According to r²SCAN with HSE06 band edges, Sm on Y's site in YAl3N4 in Cm has a N_unpaired (excluding 4f, q = +1) of 1 and a N_unpaired (excluding 4f, q = 0) of 0.00.

According to r²SCAN with HSE06 band edges, substitutional dysprosium on the zinc site in Zn3GaAlSe6 in #146 has a N_unpaired (excluding 4f, q = +1) of 0.00, a N_unpaired (excluding 4f, q = 0) of 1, a N_unpaired (excluding 4f, q = -1) of 0.00 and a N_unpaired (excluding 4f, q = -3) of 0.00.